Crystal  Symmetry  Theory  Result
KIBr2  R-3m  HSE06  conventional cell volume (hexagonal axes, Z = 3) 601.2 Å³; volume per atom 50.10 Å³
L12 yttrium trialuminide  -  r²SCAN  cell volume 76.28 Å³; number of atoms in the cell 4
copper indium diselenide (CuInSe2)  P3m1  r²SCAN  unit cell volume (4 atoms) 98.61 Å³
NaNbO3  Pm-3m  MACE-MPA-0 (machine-learned potential)  volume of the conventional unit cell (Z = 1) 64.41 Å³; volume per atom 12.88 Å³
NaSc(SeO3)2  Pnma  vdW-DF3-opt2  unit-cell volume (40 atoms) 570.0 Å³
BaCaIr2Ge6  Amm2  MACE-MPA-0 (machine-learned potential)  unit cell volume 419.1 Å³; number of atoms in the cell 20
LaPtPd4  Cmmm  HSE06  volume of the unit cell (12 atoms) 221.6 Å³
Ho2FeC4  Ibam  PBE  cell volume V 357.3 Å³; number of formula units Z 4
Ti4Cu3  I4/mmm  PBEsol  cell volume 200.0 Å³; number of atoms in the cell 14; volume per atom 14.28 Å³
La2GaAl2Pb  P-6m2  PBEsol  volume of the unit cell (6 atoms) 151.7 Å³
lutetium chloride (LuCl3)  P63/m  PBEsol  unit-cell volume (Z = 2) 189.6 Å³
Hf2RuPdP2  P-4m2  PBEsol  unit cell volume 103.7 Å³; number of atoms in the cell 6
Ru2NiCuAl2  P4mm  r²SCAN  unit cell volume 151.0 Å³; number of formula units Z 2; volume per atom 12.58 Å³
Cs4ThO4  C2/m  r2SCAN+rVV10  unit cell volume 448.9 Å³; number of formula units Z 2; volume per atom 24.94 Å³
Ta2WTiC2  Pm  PET-OMat-S (machine-learned potential)  unit cell volume (Z = 1) 80.02 Å³; volume per atom 13.34 Å³
TiNbN2  I41/amd  PBEsol  unit cell volume 160.2 Å³; number of atoms in the cell 16
SnPb3Te4  Pm-3m  WC  unit-cell volume 267.4 Å³; number of atoms in the cell 8
TiMoC  P3m1  r²SCAN  cell volume (Z = 1) 37.68 Å³
palladium (Pd)  Fm-3m  PBEsol  unit cell volume (4 atoms) 58.06 Å³
InGa2As2Sb  Cm  SG4  unit cell volume 633.6 Å³; number of atoms in the cell 24; volume per atom 26.40 Å³
La16Mg3Ni4Al  R3m  r²SCAN  conventional cell volume (hexagonal axes, 72 atoms) 2154 Å³
TaTi2W3  P4/mmm  SCAN  cell volume (Z = 1) 95.13 Å³
SnCd2Te3  I4/mmm  PBEsol  unit cell volume 338.7 Å³; number of atoms in the cell 12
Re6IrPt  P-6m2  r²SCAN  unit cell volume 116.7 Å³; number of formula units Z 1